Computed values

We ran r²SCAN+rVV10 on zinc tungsten oxide glass (W/(Zn+W) = 0.2) (remark: a learned potential made the glass) and found that its isochoric specific heat capacity from harmonic phonons at 500 K is 0.483 J/(g K) and its isochoric specific heat capacity from harmonic phonons at 600 K is 0.498 J/(g K).
We ran r²SCAN+rVV10 on GeAsS glass (atomic ratio Ge:As:S = 38:32:30) (remark: a learned potential made the glass) and found that its isochoric specific heat capacity from harmonic phonons at 100 K is 0.245 J/(g K), its isochoric specific heat capacity from harmonic phonons at 150 K is 0.310 J/(g K), its isochoric specific heat capacity from harmonic phonons at 200 K is 0.345 J/(g K), its isochoric specific heat capacity from harmonic phonons at 250 K is 0.365 J/(g K), its isochoric specific heat capacity from harmonic phonons at room temperature is 0.377 J/(g K) and its isochoric specific heat capacity from harmonic phonons at 400 K is 0.390 J/(g K).
When glassy FeWB (atomic ratio Fe:W:B = 78:10:12) is calculated with r²SCAN (remark: a learned potential made the glass), the isochoric specific heat capacity from harmonic phonons at 500 K is 0.376 J/(g K) and the isochoric specific heat capacity from harmonic phonons at 600 K is 0.382 J/(g K).
We ran r²SCAN+rVV10 on amorphous Si23Te51Se26 (remark: a learned potential made the glass) and found that its isochoric specific heat capacity from harmonic phonons at 100 K is 0.183 J/(g K), its isochoric specific heat capacity from harmonic phonons at 150 K is 0.215 J/(g K), its isochoric specific heat capacity from harmonic phonons at 200 K is 0.233 J/(g K), its isochoric specific heat capacity from harmonic phonons at 250 K is 0.244 J/(g K), its isochoric specific heat capacity from harmonic phonons at room temperature is 0.251 J/(g K) and its isochoric specific heat capacity from harmonic phonons at 400 K is 0.259 J/(g K).
When amorphous Sb31Se35Te34 is calculated with r²SCAN+rVV10 (remark: a learned potential made the glass), the isochoric specific heat capacity from harmonic phonons at 500 K is 0.227 J/(g K) and the isochoric specific heat capacity from harmonic phonons at 600 K is 0.228 J/(g K).
We ran r²SCAN+rVV10 on Hf16.5Al9.3La5.4Zr4.7O64.2 glass (remark: a learned potential made the glass) and found that its isochoric specific heat capacity from harmonic phonons at 100 K is 0.139 J/(g K), its isochoric specific heat capacity from harmonic phonons at 150 K is 0.211 J/(g K), its isochoric specific heat capacity from harmonic phonons at 200 K is 0.269 J/(g K), its isochoric specific heat capacity from harmonic phonons at 250 K is 0.312 J/(g K), its isochoric specific heat capacity from harmonic phonons at room temperature is 0.345 J/(g K) and its isochoric specific heat capacity from harmonic phonons at 400 K is 0.386 J/(g K).
When amorphous As31Sb26S25Se18 is calculated with r²SCAN+rVV10 (remark: a learned potential made the glass), the isochoric specific heat capacity from harmonic phonons at 500 K is 0.317 J/(g K) and the isochoric specific heat capacity from harmonic phonons at 600 K is 0.319 J/(g K).
When SiC9 glass (mass density 3.235 g cm⁻³) is calculated with r²SCAN+rVV10 (remark: a learned potential made the glass), the isochoric specific heat capacity from harmonic phonons at 500 K is 1.14 J/(g K) and the isochoric specific heat capacity from harmonic phonons at 600 K is 1.30 J/(g K).
When amorphous As12Te50S38 is calculated with r²SCAN+rVV10 (remark: a learned potential made the glass), the isochoric specific heat capacity from harmonic phonons at 100 K is 0.207 J/(g K), the isochoric specific heat capacity from harmonic phonons at 150 K is 0.242 J/(g K), the isochoric specific heat capacity from harmonic phonons at 200 K is 0.260 J/(g K), the isochoric specific heat capacity from harmonic phonons at 250 K is 0.270 J/(g K), the isochoric specific heat capacity from harmonic phonons at room temperature is 0.277 J/(g K) and the isochoric specific heat capacity from harmonic phonons at 400 K is 0.284 J/(g K).
When GeTeSe glass (atomic ratio Ge:Te:Se = 48:14:38) is calculated with r²SCAN+rVV10 (remark: a learned potential made the glass), the isochoric specific heat capacity from harmonic phonons at 100 K is 0.219 J/(g K), the isochoric specific heat capacity from harmonic phonons at 150 K is 0.256 J/(g K), the isochoric specific heat capacity from harmonic phonons at 200 K is 0.274 J/(g K), the isochoric specific heat capacity from harmonic phonons at 250 K is 0.283 J/(g K), the isochoric specific heat capacity from harmonic phonons at room temperature is 0.288 J/(g K) and the isochoric specific heat capacity from harmonic phonons at 400 K is 0.294 J/(g K).
When B20.2Si16.5O63.3 glass is calculated with r²SCAN+rVV10 (remark: a learned potential made the glass; the cells have voids), the isochoric specific heat capacity from harmonic phonons at 100 K is 0.302 J/(g K), the isochoric specific heat capacity from harmonic phonons at 150 K is 0.451 J/(g K), the isochoric specific heat capacity from harmonic phonons at 200 K is 0.583 J/(g K), the isochoric specific heat capacity from harmonic phonons at 250 K is 0.699 J/(g K), the isochoric specific heat capacity from harmonic phonons at room temperature is 0.801 J/(g K) and the isochoric specific heat capacity from harmonic phonons at 400 K is 0.964 J/(g K).
We ran r²SCAN+rVV10 on Zn15.4Ge10.6W7.3Ga3.3O63.4 glass (remark: a learned potential made the glass) and found that its isochoric specific heat capacity from harmonic phonons at 500 K is 0.502 J/(g K) and its isochoric specific heat capacity from harmonic phonons at 600 K is 0.521 J/(g K).
When SiN0.493 glass (mass density 2.723 g cm⁻³) is calculated with r²SCAN+rVV10 (remark: a learned potential made the glass), the isochoric specific heat capacity from harmonic phonons at 500 K is 0.894 J/(g K) and the isochoric specific heat capacity from harmonic phonons at 600 K is 0.938 J/(g K).
We ran r²SCAN+rVV10 on Si12.5Al10.9B7.8Zn7.8O60.9 glass (remark: a learned potential made the glass) and found that its isochoric specific heat capacity from harmonic phonons at 500 K is 0.898 J/(g K) and its isochoric specific heat capacity from harmonic phonons at 600 K is 0.953 J/(g K).
When Hf17.2Ti6.1Ta5.8Zr3.2O67.6 glass is calculated with r²SCAN+rVV10 (remark: a learned potential made the glass), the isochoric specific heat capacity from harmonic phonons at 500 K is 0.381 J/(g K) and the isochoric specific heat capacity from harmonic phonons at 600 K is 0.394 J/(g K).
When amorphous Hf77Si15Zr8 oxynitride with 42% N is calculated with r²SCAN+rVV10 (remark: a learned potential made the glass), the isochoric specific heat capacity from harmonic phonons at 100 K is 0.118 J/(g K), the isochoric specific heat capacity from harmonic phonons at 150 K is 0.172 J/(g K), the isochoric specific heat capacity from harmonic phonons at 200 K is 0.217 J/(g K), the isochoric specific heat capacity from harmonic phonons at 250 K is 0.251 J/(g K), the isochoric specific heat capacity from harmonic phonons at room temperature is 0.277 J/(g K) and the isochoric specific heat capacity from harmonic phonons at 400 K is 0.312 J/(g K).